Calculated properties

YSn$_{2}$ (I4$_{1}$/amd) by GAM (remark: doubtful: it relaxed to a cell whose proportions differ from the given one's by over 8%) → unit cell volume 356.9 Å³, number of formula units Z 4
Y$_{2}$RhPd (Fm-3m) by DFT-r2SCAN → unit cell volume (16 atoms) 330.4 Å³
Na (Im-3m) by revPBE+D3 → unit cell volume (2 atoms) 67.52 Å³
Mg4V6O13 (C2) by PBE+U → unit cell volume (46 atoms) 498.2 Å³
V$_{4}$W (R-3m) by DFT-r2SCAN → unit cell volume (hexagonal axes, 15 atoms) 206.7 Å³, volume per atom 13.78 Å³
Ga$_{3}$AlP$_{2}$Sb$_{2}$ (Pmm2) by PET-OMAD-S (machine-learned potential) → unit cell volume 193.0 Å³, number of atoms in the cell 8
Y$_{2}$PtSi (Amm2) by r2SCAN+SOC → unit cell volume 178.5 Å³, number of formula units Z 2
Ta$_{2}$Ru$_{5}$AlB$_{2}$ (P4/mbm) by DFT-r2SCAN → unit cell volume 253.8 Å³, number of atoms in the cell 20
Fe$_{5}$Co$_{4}$Pt (P4/mmm) by DFT-PBEsol → unit cell volume (Z = 1) 114.8 Å³
La$_{4}$Ag$_{3}$Zn (P4/mmm) by DFT-r2SCAN → unit cell volume (Z = 1) 219.4 Å³
Fe3Pt5CoNi (Pm) by BEEF-vdW → unit cell volume 140.3 Å³, number of atoms in the cell 10
α-Y2Si2O7 (P-1) by DFT-r2SCAN → unit cell volume (Z = 4) 525.8 Å³
Cs$_{2}$SnPbSb$_{2}$ (Pm) by DFT-PBEsol → unit cell volume 244.0 Å³, number of atoms in the cell 6
Ca$_{2}$NiF$_{6}$ (Cmce) by PBE+U → unit cell volume (36 atoms) 475.6 Å³
MgAg$_{2}$Zn (Fm-3m) by DFT-PBEsol → unit cell volume 259.5 Å³, number of formula units Z 4
CaCu$_{2}$O$_{2}$ (I4$_{1}$/amd) by rigid-ion Morse (force field) (remark: doubtful: it relaxed to a cell whose proportions differ from the given one's by over 8%) → unit cell volume 228.3 Å³, number of atoms in the cell 20
ScGaN$_{2}$ (P4/mmm) by DFT (LDA) → unit cell volume (4 atoms) 41.06 Å³
Ta$_{2}$Ru$_{3}$C$_{2}$N$_{3}$ (P3m1) by DFT-r2SCAN → unit cell volume (10 atoms) 108.5 Å³
Y$_{2}$Ni$_{3}$ (Cmce) by PET-OMat-S (machine-learned potential) → unit cell volume 350.1 Å³, number of formula units Z 4
Ca3Fe2O5Br2 (Cmmm) by r2SCAN+rVV10 → unit cell volume (Z = 2) 391.2 Å³
ScZn$_{8}$In$_{7}$P$_{8}$S$_{8}$ (R3m) by B3LYP → unit cell volume (hexagonal axes, Z = 3) 2312 Å³, volume per atom 24.08 Å³
MgAl$_{2}$Se$_{3}$S (Cm) by DFT-HSE06 → unit cell volume 341.8 Å³, number of formula units Z 2
MgSnZn$_{3}$O$_{5}$ (Imm2) by DFT-HSE06 → unit cell volume 263.0 Å³, number of atoms in the cell 20
MgLi$_{2}$SiS$_{4}$ (I-42m) by DFT-PBEsol → unit cell volume (16 atoms) 315.4 Å³
Zr2IrPtGeAs (P21/m) by r2SCAN+D4 → unit cell volume 201.2 Å³, number of atoms in the cell 12
hexagonal GeSb4Te7 (P-3m1) by r2SCAN+D4 → unit cell volume (12 atoms) 382.7 Å³
SnSi$_{3}$O$_{8}$ (P2/m) by PET-OMAD-S (machine-learned potential) → unit cell volume 106.4 Å³, number of atoms in the cell 12
KNaZn2F6 (Fm-3m) by DFT-PBE → unit cell volume 549.9 Å³, number of formula units Z 4
NaCaAu$_{2}$P$_{2}$ (P-3m1) by DFT-r2SCAN → unit cell volume 126.0 Å³, number of atoms in the cell 6
AuGaO$_{2}$ (R-3m) by DFT-HSE06 → unit cell volume (hexagonal axes, 12 atoms) 144.5 Å³
ZrGeSi2O8 (Imm2) by DFT-PBEsol → unit cell volume 227.3 Å³, number of atoms in the cell 24
VMn$_{2}$Si$_{12}$ (C2/c) by DFT-PBE → unit cell volume 844.2 Å³, number of atoms in the cell 60, volume per atom 14.07 Å³